We ran PBEsol+DMFT on L12 PtNi3 and found that its electronic heat capacity coefficient γ is 38.112 mJ/(mol K²).

When Y2ZrGeTe6 (Fdd2) is calculated with PET-MAD, harmonic, on a structure that the potential relaxed and DFT didn't, the ratio of the lowest phonon gap's upper edge to its lower (1 if there is no gap) by a learned potential is 1.08, the zero-point energy by a learned potential is 19.2 meV per atom and the vibrational entropy at 298 K by a learned potential is 456 J/(mol K).

When Ag4Ga2Al (P-1) is calculated with r²SCAN, the energy above hull is 70 meV/atom, the cohesive energy is 2.94 eV/atom, the states at Fermi level is 0.25 per eV per atom, the unenhanced Sommerfeld coefficient is 4.20 mJ/(mol K²) and the density is 8.46 g/cm³.

When a (100)-oriented WCo3 surface (Pmmn) (6.1 Å thick) is calculated with PBEsol+DMFT, the electronic heat capacity coefficient γ is 40.88 mJ/(mol K²).